Computed values

Within r2SCAN+rVV10, hexagonal Tl₃SeI (#194) is found to have a minimum thallium–selenium bond distance d_min of 2.97 angstrom and a minimum thallium–iodine bond distance d_min of 3.72 angstrom.